DFT results

Within DFT (PBEsol), V4C (space group I41/amd) is found to have a volume of 11.6 Å³ per atom.
K2PbSeS (space group P21/m) was studied in r²SCAN+rVV10, where its nearest neighbours (Pb–S) equals 2.55 Å, its nearest neighbours (Pb–Se) equals 2.88 Å and its nearest neighbours (K–S) equals 3.06 Å.
TlSn2SbO8 (space group No. 65) was studied in DFT (r2SCAN), where its mean Bader basin volume (Tl) equals 14.8 Å³, its mean Bader basin volume (Sn) equals 10.2 Å³, its mean Bader basin volume (Sb) equals 8.9 Å³ and its mean Bader basin volume (O) equals 13.2 Å³.
RhCu5 (space group No. 155) was studied in DFT (PBEsol), where its density of states within about 0.4 eV of the Fermi level equals 0.546 states/eV per atom.
Within DFT (r2SCAN), NaLi2Ru6O12(10-10) surface (space group No. 174) (top layer O, then O and Ru and, on the other side, top layer O, then O and Li) is found to have a mean surface energy of 1.29 J/m² and a mean tensile surface stress averaged over directions of 0.5 N/m.
Ti4Nb3Pt2 (space group P-3m1) was studied in DFT (r2SCAN), where its states at the Fermi level equals 0.54 per eV per atom.
HfO2(110) [Fm-3m] (distorted by relaxation) on top of Pt(110) [Fm-3m], which rearranged was studied in r²SCAN+rVV10 (remark: this method missed its lab check), where its electronic permittivity of the film along the normal equals 4.70.
Within DFT (r2SCAN), Y2Cr2C3 (space group No. 12) is found to have a log moment slope with log volume of 4.56 and a hydrostatic bulk modulus of 154 GPa.